formula & symmetry & case & method & remark & result & observed \\
\hline
Ni1 Sb1 Se4 & P2/m & 121Sb Mössbauer parameters & r²SCAN+rVV10 & - & Sb Mössbauer isomer shift with respect to InSb -0.94 mm/s; electric quadrupole interaction parameter eQV_zz for antimony 1.56 mm/s; EFG tensor eigenvalue V_zz for Sb -3.57 ×10²¹ V/m²; EFG asymmetry parameter η at the Sb site 0.84 & - \\
Nd2 Te3 & Pnma & - & revPBE+D3 & - & ΔE_f -1.50 eV/atom & Nd2 Te3 (phase not stated): formation enthalpy -190 kcal/mol (298 K) \\
Ir1 Mg2 Pt1 & P4/mmm & - & r2SCAN & - & average volume of magnesium atoms by Bader partitioning 4.9 Å³; average volume of iridium atoms by Bader partitioning 25.5 Å³; average volume of platinum atoms by Bader partitioning 24.8 Å³ & - \\
amorphous (HfO2)0.689(Al2O3)0.13(TiO2)0.181 & - & - & r2SCAN & a learned potential made the glass & static relative permittivity 17.123 & - \\
CdZn2S3 & I-4m2 & - & PBEsol & - & average volume per atom 21.0 A^3/atom & - \\
Ag1 P1 S4 Zn1 & Pna2_1 & - & r2SCAN & - & pressure shift rate of the highest-frequency vibrational mode 6.2 cm-1/GPa; mode gamma of the highest-energy phonon 0.45; lowest Grüneisen parameter among modes from 50 cm-1 upward -0.1; incompressibility 41 GPa & - \\
As1 Hg1 Sb1 & P3m1 & - & r²SCAN+rVV10 & - & imaginary dielectric function ε_2 (interband only) at 3 eV 16; imaginary dielectric function ε_2 (interband only) at 5 eV 4.3 & - \\
Mn3Zn5 & Cmmm & - & r2SCAN & - & Drude plasma frequency 4.19 eV; rms band velocity at the Fermi level 4.88 ×10⁵ m/s; ρλ 14.8 ×10⁻¹⁶ Ω m²; minimum unscreened plasma frequency 3.46 eV; largest principal value of ω_p 5.04 eV; resistivity–mean free path product along the best axis 9.75 ×10⁻¹⁶ Ω m² & - \\
B1 Br3 & P6_3/m & - & r²SCAN+rVV10 shifted to the HSE06 gap & - & refractive index in the long-wavelength limit 1.79; high-frequency dielectric constant 3.21; n at 589 nm 1.83; long-wavelength Δn 0.251; refractive-index anisotropy at 589 nm 0.276; constringence 31 & - \\
Ba2La2O5 & Pnma & - & r2SCAN & - & highest infrared-active longitudinal optical mode frequency 549 cm⁻¹ & - \\
Pt1 Se4 & P2_1/c & positive charge carriers (holes) & HSE06 + SOC & - & S at carrier concentration 1e+18 cm⁻³ and T = 600 K -14 μV/K; S at carrier concentration 1e+19 cm⁻³ and T = 600 K -10 μV/K; S at carrier concentration 1e+20 cm⁻³ and T = 600 K 21 μV/K; S at carrier concentration 1e+21 cm⁻³ and T = 600 K 54 μV/K & - \\
Li1 Mn3 O6 & C2/m & - & r2SCAN & - & average volume per atom 10.6 A^3/atom & - \\
C13H14BN3O & P1 & - & HSE06 & - & calculated band gap 5.71 eV & - \\
(1 1 3) Rh2 Sb1 Sc1 Te1 Zr1 surface & P-4m2 & - & r²SCAN+rVV10 & - & specific surface energy 1.68 J m-2 & - \\
Au2 Sr1 Zn4 & P4_2/mnm & - & r2SCAN & - & average Bader charge of Sr 1.42 e; average Bader charge of Au -1.13 e; average Bader charge of Zn 0.21 e & - \\
CsNaS & P4/nmm & - & r²SCAN+rVV10 & - & 5p orbital population per Cs atom (occupied states) 5.9; Cs 5p-band center vs. VBM (occupied states) -8.25 eV; 3p orbital population per S atom (occupied states) 5.4; S 3p-band center vs. VBM (occupied states) -0.57 eV & - \\
ordered MgSnAs0.5P1.5 & C2 & - & HSE06 & - & calculated smallest valence-to-conduction band separation at the same k-point 1.92 eV; calculated band gap including spin-orbit coupling 1.89 eV; calculated lowest direct energy gap with spin–orbit effects 1.89 eV & - \\
(1 1 3) Ca1 Cu6 Ge2 surface & P4/mmm & - & r2SCAN & - & specific surface energy 1.24 J m-2 & - \\
orthorhombic Sc2Mo3O12 & - & substitutional Cl impurity at the O site, crystallographic site 8d, x/a = 0.17, y/b = 0.36, z/c = 0.2 & r²SCAN with HSE06 band edges & further charges may be stable & zero-phonon energy for hole capture at a centre of charge 0 3.92 eV; Franck–Condon shift for hole capture at charge 0 1.09 eV; mean phonon energy ħω for hole capture at q = 0 83 meV; lower limit of the Huang-Rhys parameter for hole capture at q = 0 13.2; classical hole capture barrier (q = 0) 1.83 eV; PL peak position for radiative hole capture by the 0 charge state 2.83 eV & - \\
gallium(II) sulfide monolayer supported on titanium(0001) & - & - & r²SCAN+rVV10 with HSE06 band edges & the sheet didn't stay whole; this method failed a lab check: a barrier's change between two contacts, against spectra & n-type Schottky barrier height 1.73 eV; p-type Schottky barrier height 1.54 eV & - \\
Cd1 Cl6 K2 Tl2 & C2/m & - & r²SCAN+rVV10 & - & calculated band gap 3.86 eV & - \\
Ba3 Hf1 O9 Sn2 & P-3m1 & - & r²SCAN shifted to the HSE06 gap & - & lowest photon energy with direct absorption coefficient α_dir ≥ 1 μm⁻¹ 4.75 eV; calculated absorption edge offset above E_g 0.41 eV; lowest photon energy with direct absorption coefficient α_dir ≥ 10 μm⁻¹ 5.61 eV; α at 589 nm (direct transitions only) 0.00 per μm; ideal solar cell efficiency for a 0.5 μm thick absorber with direct absorption only 0.0 % & - \\
Ir2CdGa & P4/mmm & - & r2SCAN & - & softest optical mode frequency at q = 0 (negative if unstable) 90.26 cm⁻¹ & - \\
P42/mnm RuIn3(001) on Fm-3m Rb2PtCl6(100) & - & - & r²SCAN+rVV10 with HSE06 band edges & - & valence band offset (RuIn3 relative to Rb2PtCl6) 2.69 eV; conduction band offset (RuIn3 relative to Rb2PtCl6) 0.230 eV & - \\
FrBiSe2 & R-3m & - & r²SCAN+rVV10 & - & EFG tensor eigenvalue V_zz for Fr -34.3 ×10²¹ V/m²; EFG asymmetry parameter η at the Fr site 0.00; EFG tensor eigenvalue V_zz for Bi 1.58 ×10²¹ V/m²; EFG asymmetry parameter η at the Bi site 0.00; size of the Bi NMR quadrupolar coupling C_Q 16.2 MHz; highest Bi NQR frequency 2.69 MHz & - \\
Sr2B5O9(OH)·H2O & P1 & substitutional Be impurity at the B site, Wyck. 1a, frac. coords. 0.35 0.16 0.42, most defect-favoring growth limit & r²SCAN with HSE06 band edges & further charges may be stable & formation energy E_f of the defect with charge 0 for a Fermi level at the top of the valence band 2.19 eV; formation energy E_f of the defect with charge -1 for a Fermi level at the top of the valence band 3.60 eV & - \\
Ag3SbSe4 & Pmn21 & self-trapped electron & r²SCAN+rVV10 & no self-trapped carrier was found & self-trapping energy E_ST 0.00 eV & - \\
K3Sc3SnS8 & R-3m & - & r²SCAN shifted to the HSE06 gap & - & calculated absorption edge offset above E_g 0.09 eV; lowest photon energy with direct absorption coefficient α_dir ≥ 10 μm⁻¹ 3.19 eV; α at 589 nm (direct transitions only) 1.3 per μm; ideal solar cell efficiency for a 0.5 μm thick absorber with direct absorption only 23.7 % & - \\
amorphous (ZrO2)0.602(La2O3)0.205(GeO2)0.193 & - & - & r²SCAN with HSE06's shift & a learned potential made the glass & calculated E_g (Tauc) 5.255 eV; refractive index n at λ = 633 nm 2.080 & - \\
As1 Cs1 F6 & R-3 & - & r2SCAN & - & specific isochoric heat capacity c_v at T = 298 K 0.494 J g⁻¹ K⁻¹ & - \\
La4Ga3Ge & Pmm2 & - & r2SCAN & - & EFG tensor eigenvalue V_zz for Ge -6.30 ×10²¹ V/m²; EFG asymmetry parameter η at the Ge site 0.72; size of the Ge NMR quadrupolar coupling C_Q 29.9 MHz; highest Ge NQR frequency 4.76 MHz & - \\
LiCuO & I4/mmm & Mg on Cu's site, in the growth that favours it most & r²SCAN with HSE06 band edges & - & formation energy E_f of the defect with charge +1 for a Fermi level at the top of the valence band 1.67 eV; formation energy E_f of the defect with charge 0 for a Fermi level at the top of the valence band 3.50 eV; formation energy E_f of the defect with charge -1 for a Fermi level at the top of the valence band 6.00 eV & - \\